DFT results

PET-OMat-S (machine-learned potential) predicts that NaBrF2 [R-3m] has a conventional cell volume (hexagonal axes) of 230.1 Å³, a number of formula units Z of 3 and a volume per atom of 19.18 Å³. r²SCAN gives GdPt3 [Pm-3m] a conventional cell volume (4 atoms) of 69.88 Å³. r2SCAN+D4 predicts that Ag2Zn2AlGaSe6 [P1, no. 1] has a conventional cell volume of 285.5 Å³ and a number of formula units Z of 1. r²SCAN gives K3AlF6 [R-3, no. 148] a conventional cell volume (hexagonal axes, 30 atoms) of 463.5 Å³. r2SCAN+rVV10 predicts that Mg2Pb2SeTe3 [P-4m2, no. 115] has a conventional cell volume of 303.4 Å³ and a number of atoms in the cell of 8. r²SCAN predicts that Y2Co2Al [Immm, no. 71] has a conventional cell volume of 191.2 Å³ and a number of atoms in the cell of 10. HSE06 predicts that KRuAlH6 [P312, no. 149] has a conventional cell volume (9 atoms) of 102.3 Å³ and a volume per atom of 11.36 Å³. r2SCAN+rVV10 gives layered double perovskite Cs4CdSb2Cl12 a conventional cell volume (hexagonal axes, Z = 3) of 1788 Å³. PET-OMAD-S (machine-learned potential) gives Pt3Pd2Cu [P-3m1, no. 164] a conventional cell volume (6 atoms) of 85.71 Å³. PBEsol gives FeCoNi [I4mm] a conventional cell volume (Z = 2) of 63.99 Å³. r²SCAN gives In2BiTe [P4/mmm, no. 123] a conventional cell volume (Z = 1) of 121.5 Å³. r²SCAN predicts that Ta4ZnSnC2 [P-6m2, no. 187] has a conventional cell volume of 119.6 Å³ and a number of formula units Z of 1. r2SCAN+rVV10 gives KHf12B16Bi7 [R3m, no. 160] a conventional cell volume (hexagonal axes) of 1740 Å³ and a number of atoms in the cell of 108. rSCAN gives ZnTe [F-43m, no. 216] a conventional cell volume of 226.8 Å³, a number of atoms in the cell of 8 and a volume per atom of 28.36 Å³. SevenNet-l3i5 (machine-learned potential) gives NiCuSe2S2 [P2/m, no. 10] a conventional cell volume of 104.9 Å³ and a number of formula units Z of 1. HSE06 predicts that α-MgH2 [P42/mnm] has a conventional cell volume (Z = 2) of 60.30 Å³ and a volume per atom of 10.05 Å³. r2SCAN+rVV10 predicts that KTlTeSe4 [Cm] has a conventional cell volume of 411.0 Å³ and a number of atoms in the cell of 14. rSCAN gives MgAgAs-type TiPtGe a conventional cell volume of 210.0 Å³, a number of formula units Z of 4 and a volume per atom of 17.50 Å³. PBEsol gives Co8ZnCdSi6 [R3, no. 146] a conventional cell volume (hexagonal axes, 48 atoms) of 543.2 Å³. r2SCAN+rVV10 predicts that Cs4Ta3Ni3As6 [C222, no. 21] has a conventional cell volume of 1195 Å³ and a number of atoms in the cell of 32. PET-OMat-S (machine-learned potential) predicts that NiPd3Au3Al [C2/c, no. 15] has a conventional cell volume (32 atoms) of 497.2 Å³ and a volume per atom of 15.54 Å³. r2SCANh predicts that Sr15SnGe16O48 [I4mm, no. 107] has a conventional cell volume of 1744 Å³ and a number of formula units Z of 2. PBEsol predicts that NaBi3 [Pm-3m, no. 221] has a conventional cell volume (4 atoms) of 116.6 Å³. PBE gives In3GaNSb3 [Pmm2, no. 25] a conventional cell volume (Z = 1) of 229.3 Å³. r2SCAN+rVV10 gives K2Ag2BaCl6 [C2/m] a conventional cell volume of 679.6 Å³ and a number of atoms in the cell of 22. PET-OMat-S (machine-learned potential) gives ZnInAlS4 [I-4, no. 82] a conventional cell volume of 326.7 Å³, a number of atoms in the cell of 14 and a volume per atom of 23.33 Å³. r2SCAN+rVV10 gives La4GeAsTe2 [P2/m, no. 10] a conventional cell volume (Z = 1) of 255.9 Å³. rigid-ion Morse (force field) gives lithium niobate-type MgTiO3 a conventional cell volume (hexagonal axes) of 308.6 Å³ and a number of formula units Z of 6. PBEsol gives Cu2InGaTe4 [I-4] a conventional cell volume of 449.8 Å³ and a number of formula units Z of 2. MACE-MPA-0 (machine-learned potential) predicts that ScAlO3 [Pm-3m] has a conventional cell volume of 47.93 Å³, a number of formula units Z of 1 and a volume per atom of 9.586 Å³. PBEsol gives trirutile-type NiTa2O6 a conventional cell volume of 201.1 Å³ and a number of atoms in the cell of 18. PET-OMat-S (machine-learned potential) gives Bi2FeAlO6 [R3, no. 146] (remark: not the ground state) a conventional cell volume (hexagonal axes) of 364.2 Å³ and a number of atoms in the cell of 30.